First-principles data

At the r2SCAN level, Ba3O2Te (space group I4/mmm) shows a cell volume of 348.2 Å³ and a number of atoms in the cell of 12.
According to PBEsol, Ni4Ag5 (space group I4/mmm) has a cell volume (18 atoms) of 250.6 Å³.
At the HISS level, monoclinic aluminum niobate shows a volume of the conventional unit cell of 277.0 Å³, a number of formula units Z of 4 and a volume per atom of 11.54 Å³.
At the r2SCAN level, Zr3SnN (space group Cmcm) shows a conventional cell volume of 367.4 Å³ and a number of atoms in the cell of 20.
According to r2SCAN, titanite-type CaSi2O5 (space group C2/c) has a unit-cell volume (32 atoms) of 321.3 Å³.
At the r2SCAN level, LiY2Si2 (space group P4/mbm) shows a cell volume V of 215.9 Å³ and a number of formula units Z of 2.
According to r2SCAN, ThAgAsO (space group P4/mmm) has a volume of the unit cell (Z = 4) of 297.8 Å³.
At the r2SCAN level, Zr8NbBi2 (space group C2/m) shows a unit cell volume of 503.8 Å³ and a number of formula units Z of 2.
According to r2SCAN+rVV10, Hg3GaF6 (space group R-3m) has a cell volume (hexagonal axes, Z = 6) of 1045 Å³ and a volume per atom of 17.41 Å³.
At the PBEsol level, SrCaO2 (space group P4/mmm) shows a unit-cell volume of 61.54 Å³ and a number of formula units Z of 1.
At the PBEsol level, Y2Cu3Ga2 (space group C2/m) shows a cell volume of 242.3 Å³, a number of formula units Z of 2 and a volume per atom of 17.31 Å³.
At the HSE06+D3 level, LiGeN (space group R3m) shows a unit cell volume (hexagonal axes) of 107.7 Å³ and a number of atoms in the cell of 9.
According to PBE, cadmium indium telluride (space group Fmm2) has a unit cell volume of 1038 Å³ and a number of atoms in the cell of 28.
At the r2SCAN level, UCu2Ge2 (space group I4/mmm) shows a cell volume V of 170.5 Å³ and a number of atoms in the cell of 10.
At the rev-vdW-DF2 level, Mn4BrClI10 (space group Imm2) shows a unit cell volume (32 atoms) of 1037 Å³.
According to MACE-MPA-0 (machine-learned potential), Li2HgSi2O6 (space group R-3) has a cell volume (hexagonal axes, 33 atoms) of 471.0 Å³.
According to PBEsol, LiAlSiSe4 (space group I-4) has a unit cell volume of 328.5 Å³ and a number of atoms in the cell of 14.
According to RPBE, InGa2P3 (space group P3m1) has a volume of the conventional unit cell (6 atoms) of 139.9 Å³.
At the PET-OMat-S (machine-learned potential) level, YP2 (space group Pnma) shows a volume of the conventional unit cell of 227.4 Å³, a number of atoms in the cell of 12 and a volume per atom of 18.95 Å³.
According to WC, HfAu2In (space group Fm-3m) has a volume of the unit cell (16 atoms) of 301.7 Å³ and a volume per atom of 18.85 Å³.
At the r2SCAN level, Ti2Ru8AlSi5 (space group P4/mmm) shows a volume of the unit cell of 205.6 Å³, a number of atoms in the cell of 16 and a volume per atom of 12.85 Å³.
At the PET-OMat-S (machine-learned potential) level, InGa3N4 (space group Pmm2) shows a cell volume of 102.0 Å³, a number of formula units Z of 1 and a volume per atom of 12.75 Å³.
According to WC, SrPtGa (space group P-6m2) has a unit-cell volume (3 atoms) of 70.70 Å³.
At the SevenNet-l3i5 (machine-learned potential) level, Al2AsSb (space group R3m) shows a unit cell volume (hexagonal axes) of 646.5 Å³ and a number of atoms in the cell of 24.